Computed values

## W-Rh-Pt compound W2RhPt2 (C2/m)
r²SCAN results
unscreened Drude plasma energy: 5.52 eV
lowest bare plasma energy over all polarisations: 3.93 eV
plasmonic FOM (−Re ε/Im ε) at 633 nm: 0.08
solar absorptance αs (opaque): 34 %
visible light transmission (VLT) through a 10 nm film: 15 %
energy width ΔE of the hyperbolic window: 0.00 eV

## Ba-Rh-Pd-Au compound Ba6Rh2PdAu (R3)
r²SCAN results
N_5d(EF) of Ba in states/(eV·Ba atom): 0.65
N_4d(EF) of Rh in states/(eV·Rh atom): 0.20
N_4d(EF) of Pd in states/(eV·Pd atom): 0.058
N_5d(EF) of Au in states/(eV·Au atom): 0.024

## K2NiWO2(PO4)2 (P41212)
r2SCAN+U results
NV (300 K): 4.6e+20 cm⁻³
E(VB) − E(VB−1) in the spin channel of the valence-band maximum: 0.00 eV
energy spacing ΔE between the α- and β-spin valence-band tops: 0.07 eV

## Pt-Ag-Sn compound PtAg4Sn (C2/m)
GGA-PBEsol results
frequency of the lowest Γ-point optical mode (negative values denote imaginary frequencies): 62.66 cm⁻¹

## As2 Sn1 Te4 (Cmcm)
r2SCAN+rVV10 results
formation energy per atom: -0.03 eV atom⁻¹

## FeMn3Pd3 (Cm)
GGA-PBEsol results
remark: not the ground state
computed band-gap energy: 0.00 eV

## La6 Rh1 S2 Se3 (C2/m)
r2SCAN+rVV10 results
shear modulus: 34.7 GPa
elastic modulus: 90.3 GPa
negative ratio of transverse to axial strain: 0.30
density: 6.34 g/cc
bulk modulus −V(∂P/∂V): 75.4 GPa
Ranganathan–Ostoja-Starzewski anisotropy index: 0.94

## O12 Sc2 Se4 Sr1 (P-1), N_O defect, 2i site at (0.28, 0.02, 0.68)
r2SCAN with HSE06 band edges results
transition level ε(3+/2+) measured from the VBM: 1.27 eV
transition level ε(3+/2+) measured down from the CBM: 4.36 eV
transition level ε(0/1-) measured from the VBM: 1.82 eV
transition level ε(0/1-) measured down from the CBM: 3.80 eV

## calcium silver gallium fluoride (Ca2AgGaF8) (Cmmm)
r²SCAN results
average atomic basin volume of silver from Bader analysis: 20.9 Å3
average atomic basin volume of calcium from Bader analysis: 12.2 Å3
average atomic basin volume of gallium from Bader analysis: 6.5 Å3
average atomic basin volume of fluorine from Bader analysis: 15.5 Å3

## Y-Ag-Au compound YAgAu2 (Fm-3m)
r²SCAN results
density of states at the Fermi energy including spin-orbit interaction: 0.44 per eV per atom

## C2H9NO6P2 (P-1)
r2SCAN+rVV10 results
main component Vzz of the EFG tensor at N: 2.59 ×10²¹ V/m²
ηQ(N): 0.39
N quadrupolar coupling constant CQ (absolute value): 1.28 MHz
highest pure quadrupole resonance frequency of nitrogen: 1.09 MHz

## monoclinic Ga2O3(100)/Si(100) interface
r2SCAN+rVV10 results
minimum distance across the interface d_min: 1.64 Å